Q: What does HSE06 give for β-Al2TiO5 in Cmcm?
A: The maximum phonon frequency ω_max at Γ (HSE06, no NAC) is 907 1/cm, the maximum IR mode intensity calculated with HSE06 is 2312 km/mol per formula unit, the volume-normalised total infrared band strength at the HSE06 level is 107.53 km/mol per Å³, the HSE06 intensity of the strongest IR band as a share of the total IR intensity is 27 % and the strongest IR-active phonon frequency from the HSE06 hybrid functional is 575 1/cm.